Simulation summary

compound & space group & method & remark & result \\
\hline
HfGeSi2O8 & I-4m2, no. 119 & MACE-MPA-0 (machine-learned potential) & - & unit-cell volume 246.0 Å³; number of formula units Z 2 \\
LiNiO2 & P4/mmm, no. 123 & PBEsol & doubtful & unit cell volume (Z = 1) 31.01 Å³ \\
SbTe2Se6 & C2/m, no. 12 & r²SCAN+rVV10 & - & volume of the conventional unit cell (Z = 2) 492.7 Å³; volume per atom 27.37 Å³ \\
BaSe2S & P-421m & PBEsol & - & conventional cell volume (Z = 2) 211.0 Å³ \\
GaSb3SeTe5 & Pm, no. 6 & PET-OMat-S+D3(BJ) (machine-learned potential) & - & unit-cell volume 293.7 Å³; number of atoms in the cell 10 \\
Sm3Ni6Sb5 & P6_3/m, no. 176 & r²SCAN+rVV10 & - & cell volume V 1099 Å³; number of atoms in the cell 56; volume per atom 19.62 Å³ \\
MgSnSe2 & C2/m & PET-OMat-S (machine-learned potential) & - & unit cell volume 393.3 Å³; number of atoms in the cell 16; volume per atom 24.58 Å³ \\
MgZnSSe & R3m & PBE & - & unit-cell volume (hexagonal axes, 12 atoms) 285.4 Å³; volume per atom 23.79 Å³ \\
rutile TiO2 & - & PET-OMat-S (machine-learned potential) & - & volume of the conventional unit cell 64.21 Å³; number of atoms in the cell 6 \\
ScTiIr & P-62m, no. 189 & PBEsol & - & unit cell volume (Z = 3) 158.8 Å³ \\
Cd3ZnSe4 & Pmm2 & PET-OMat-S+D3(BJ) (machine-learned potential) & - & volume of the conventional unit cell 216.5 Å³; number of formula units Z 1; volume per atom 27.06 Å³ \\
Au3BiSe4 & C2/m, no. 12 & r²SCAN & - & conventional cell volume 378.8 Å³; number of atoms in the cell 16 \\
B1 TaC & - & PBEsol & - & cell volume 87.65 Å³; number of formula units Z 4 \\
Al3GaN4 & Pm, no. 6 & rev-vdW-DF2 & - & cell volume V (8 atoms) 87.20 Å³ \\
Mg3SbN & Pm-3m, no. 221 & r²SCAN & - & unit-cell volume (Z = 1) 82.00 Å³; volume per atom 16.40 Å³ \\
AuGeSe3 & P-1, no. 2 & r²SCAN+rVV10 & - & unit-cell volume 269.3 Å³; number of atoms in the cell 10 \\